r2SCAN run on CaPtZnGa2 (space group Imm2) finished: unit cell volume = 190.4 Å³, number of formula units Z = 2, volume per atom = 19.04 Å³